Pt4CoNi [P4/nmm] (2 + 2 superlattice) was studied in DFT-LDA, where its Poisson's ratio (Hill average) equals 0.333, its longitudinal speed of sound in a polycrystal equals 4.719 km/s, its transverse speed of sound in a polycrystal equals 2.360 km/s and its elastic Debye temperature equals 332.7 K.
Pt$_{5}$CdSi [P4/mmm] was studied in GGA-PBEsol, where its elastic constant C33 equals 297.6 GPa, its elastic constant C44 equals 66.98 GPa, its Poisson's ratio (Hill average) equals 0.361, its longitudinal speed of sound in a polycrystal equals 4.307 km/s, its transverse speed of sound in a polycrystal equals 2.010 km/s and its elastic Debye temperature equals 269.7 K.
Sb on Ga's site in GaAlSb2 [R3m] was studied in HSE (remark: further charges may be stable), where its transition level above valence band (+2/+1) equals 0.54 eV, its transition level below conduction band (+2/+1) equals 0.51 eV, its transition level above valence band (+1/0) equals 0.85 eV and its transition level below conduction band (+1/0) equals 0.20 eV.
Within r²SCAN, the (010) surface of Cd4OS3 [Pmn21] (ending in Cd over S) is found to have a tensile surface stress averaged over directions of -0.7 N/m.
Within r2SCAN+U, Ba2CuMgFe2F14 [C2/c] is found to have a mean Bader charge (Ba) of 1.76 e, a mean Bader charge (Cu) of 1.45 e, a mean Bader charge (Mg) of 1.82 e, a mean Bader charge (Fe) of 2.13 e and a mean Bader charge (F) of -0.79 e.
tulameenite (FePt$_{2}$Cu) was studied in r²SCAN, where its volume equals 13.7 Å³ per atom.
C8H18N10S2 [P-1] was studied in r2SCAN+rVV10, where its electrons per atom (filled shells, S 3p) equals 3.0 and its band centre from the valence band top (filled shells, S 3p) equals -4.60 eV.
Fe$_\text{Ru}$ (4-fold site) in MgRu$_{6}$As$_{4}$ [P$\bar{6}$m2] (1-in-18 replacement) was studied in r²SCAN, where its substitution energy equals 0.86 eV.
YMgAu [P-62m] was studied in r²SCAN, where its energy of formation equals -0.74 eV per atom.
FeCoPt$_{2}$Ni$_{2}$ [P$\bar{6}$m2] was studied in GGA-PBEsol, where its density of states within about 0.2 eV of the Fermi level equals 0.852 states/eV per atom, its spin polarisation near the Fermi level equals -65.35 % and its largest spin moment on one atom equals 2.878 μB.
LiMgPtBi [F-43m] (on the lattice of LiMgPtSb) was studied in rMS-RPBEl, where its density of states within about 0.2 eV of the Fermi level equals 0.160 states/eV per atom and its mean Fermi velocity equals 6.930 10⁵ m/s.
Within r²SCAN, Ta2Si [I4/mcm] is found to have an interband ε2 (0.5 eV) of 61, an interband ε2 (0.75 eV) of 37, an interband ε2 (1 eV) of 27, an interband ε2 (1.25 eV) of 25, an interband ε2 (1.5 eV) of 22 and an interband ε2 (2 eV) of 22.